First-principles data

At the r2SCAN with HSE06's shift level, amorphous In58Ga26Zn11Zr5 oxide (remark: a learned potential made the glass) shows a n(633 nm) of 2.062.

At the r2SCAN with HSE06's shift level, amorphous B52C38Si10 at 2.845 g/cm³ (remark: a learned potential made the glass; this method failed a lab check: refractive index) shows a n(633 nm) of 3.274.

At the r2SCAN with HSE06's shift level, amorphous silicon (2.075 g/cc) (remark: a learned potential made the glass; this method failed a lab check: refractive index) shows a n(633 nm) of 4.254.

At the r2SCAN with HSE06's shift level, amorphous gallium tin germanium oxide (Ga0.61Sn0.29Ge0.1O1.695) (remark: a learned potential made the glass) shows a n(633 nm) of 1.946.

According to r2SCAN with HSE06's shift, a-IGTO (Sn:Ga:In = 53:37:10) (remark: a learned potential made the glass) has a n(633 nm) of 2.031.

According to r2SCAN with HSE06's shift, amorphous Sn44In39Ga17 oxide (remark: a learned potential made the glass) has a n(633 nm) of 2.051.

According to r2SCAN with HSE06's shift, amorphous zinc tin gallium indium oxide (Zn0.57Sn0.19Ga0.12In0.12O1.31) (remark: a learned potential made the glass) has a n(633 nm) of 2.058.